Computed values

With r2SCAN+rVV10, we obtain for P6/mmm YCo5(0001) on P63mc CdS(0001)A a minimum distance across the interface d_min of 2.42 Å and an interface dipole potential step ΔV of -0.54 eV.